ZrRhCoAl in F-43m, cubic; PBEsol+SOC (remark: not the ground state); total magnetic moment per formula unit: 0.9 μB
Rb2HfSe3 in C2/m; r2SCAN+rVV10; total magnetic moment per formula unit: 0.00 μB
HfZrTaTiO8 in P2, monoclinic; r2SCAN meta-GGA (remark: another spin order may be lower); total magnetic moment per formula unit: 1.00 μB
alpha-lithium antimonide; r2SCAN meta-GGA; total magnetic moment per formula unit: 0.00 μB
HfRhGa in Pnma, orthorhombic; r2SCAN+rVV10; total magnetic moment per formula unit: 0.00 μB
Ra6TmAc(BO3)6 in R-3, rhombohedral; PBE0 (remark: 4f moments left out); total magnetic moment per formula unit: 0.00 μB
Ag8In2Sn in C2/m, monoclinic; r2SCAN meta-GGA; total magnetic moment per formula unit: 0.00 μB
HgInAsSe in R3m, rhombohedral; r2SCAN+rVV10; total magnetic moment per formula unit: 0.00 μB
PtTiCuAl in P42/mmc; HSE06 hybrid DFT (remark: another spin order may be lower); total magnetic moment per formula unit: 1.01 μB
Pd4Ni in Fmmm; DFT (PBEsol) (remark: another spin order may be lower); total magnetic moment per formula unit: 2.00 μB
La3Sb2Te3 in I4/mmm; r2SCAN+rVV10; total magnetic moment per formula unit: 0.00 μB
RhCo3Ag3Cu in P-4m2; r2SCAN meta-GGA (remark: doubtful: it relaxed to a cell whose proportions differ from the given one's by over 8%; another spin order may be lower); total magnetic moment per formula unit: 6.63 μB
GdRhSi in Pnma, orthorhombic; DFT (PBEsol) (remark: other calculations of this phase find no net moment); total magnetic moment per formula unit: 7.13 μB
FePb in P6/mmm, hexagonal; DFT (PBEsol) (remark: another spin order may be lower); total magnetic moment per formula unit: 2.23 μB
Fe3PtNi2 in Pmma, orthorhombic; HSE06 hybrid DFT (remark: another spin order may be lower); total magnetic moment per formula unit: 11.05 μB
Ba2AcIrO6 in C2/m, monoclinic; r2SCAN meta-GGA; total magnetic moment per formula unit: 0.00 μB
CaFeAs2 in P2_1/m, monoclinic; DFT (PBEsol); total magnetic moment per formula unit: 0.00 μB
Zn2CrFeO5 in P6_3/mmc, hexagonal; r2SCAN meta-GGA (remark: another spin order may be lower); total magnetic moment per formula unit: 8.00 μB
Cr3C in Pnma; DFT (PBE); total magnetic moment per formula unit: 0.00 μB
Y2ScIn in P21/m; r2SCAN meta-GGA; total magnetic moment per formula unit: 0.00 μB
Hf4Fe3Pd in Pmmm; r2SCAN meta-GGA; total magnetic moment per formula unit: 1.9 μB
Zn2(NH2)F3 in Pmn21; HSE06 hybrid DFT; total magnetic moment per formula unit: 0.00 μB
Rb2CoNi3F10 in P-1; r2SCAN meta-GGA (remark: another spin order may be lower); total magnetic moment per formula unit: 9.01 μB
Cu4Ni2SiGeO10 in Cm, monoclinic; DFT (PBEsol) (remark: doubtful: two programs disagree under PBEsol; another spin order may be lower); total magnetic moment per formula unit: 4.08 μB
MgNi2O3(O2) in Cmcm, orthorhombic; r2SCAN+U; total magnetic moment per formula unit: 0.00 μB
chromium(II) bromide in P4_2/mnm, tetragonal; r2SCAN+rVV10; total magnetic moment per formula unit: 4.00 μB
Cu3PdBr8 in C2/m, monoclinic; r2SCAN+rVV10; total magnetic moment per formula unit: 0.00 μB
Ca3Ni2Cu2Si4 in Immm, orthorhombic; r2SCAN meta-GGA; total magnetic moment per formula unit: 0.00 μB
RbInH3 in Pm-3m; DFT (PBEsol); total magnetic moment per formula unit: 0.00 μB
Ag2ReF6 in P-3m1, trigonal; AM05 (remark: another spin order may be lower); total magnetic moment per formula unit: 3.00 μB
Fe7Ge3 in C2/m; r2SCAN meta-GGA; total magnetic moment per formula unit: 18.44 μB
CsRbHg in R3m, rhombohedral; vdW-DF-cx; total magnetic moment per formula unit: 0.00 μB